Computed values

Ba2MgO6Se [No. 225] by HSE => unit cell volume 500.7 Å³, number of formula units Z 4
Al6As5Sb [No. 156] by r²SCAN (remark: doubtful: two programs disagree under PBEsol) => unit cell volume 287.0 Å³, number of formula units Z 1, volume per atom 23.92 Å³
InAlNAs [R3m] by PET-MAD-S 1.6 (machine-learned potential) => cell volume V (hexagonal axes, 12 atoms) 210.4 Å³, volume per atom 17.53 Å³
Ni3InN [Pm-3m] by rMS-RPBEl => unit cell volume (Z = 1) 57.16 Å³